{"formula": "PtRuZr2Sb2", "sg": "Pmc21", "xc": "DFT (r2SCAN)", "magnetic moment [μB/formula unit]": 0.00}
{"formula": "Cs2LiYSb2", "sg": "P-4m2", "xc": "DFT (r2SCAN)", "magnetic moment [μB per formula unit]": 0.00}
{"formula": "Bi5Sn2Ba4", "sg": "I4/mmm", "xc": "DFT (r2SCAN)", "net moment [μB/formula unit]": 0.00}
{"formula": "TiRbSe2", "sg": "C2/c", "xc": "LAK", "remark": "other calculations of this phase find no net moment", "net moment [μB/formula unit]": 1.0}